Q: What does r2SCAN meta-GGA give for InBa₂SbO₆ (P4/mmm, #123)?
A: The unit cell volume is 144.8 Å³ and the number of atoms in the cell is 10.